formula  symmetry  method  DOS(EF) [per eV per atom]
La₂Ni₃CuSb₄  P-4m2  DFT (r2SCAN)  0.31
ZrAgAl  Pnma  DFT (r2SCAN)  0.34
La₂MnAgN  P4/mmm  DFT (r2SCAN)  0.75
ErPdGe  Imm2  DFT (r2SCAN)  0.35
Mn₂Ni₉Ge  P4/mmm  DFT (r2SCAN)  0.51
Ti8CuBi2  C2/m  DFT (r2SCAN)  0.69
NaCrPu₂N₄  Cmcm  DFT (r2SCAN)  0.39
Sr2Pt7Al12  P-6  DFT (r2SCAN)  0.34
TiCuP₂  P4/nmm  DFT (r2SCAN)  0.35
AgPd₅Se₈  F-43m  DFT (r2SCAN)  0.45
LaRhGe  P2₁/c  DFT (r2SCAN)  0.27
MgBi₂  Cmcm  r2SCAN+rVV10  0.46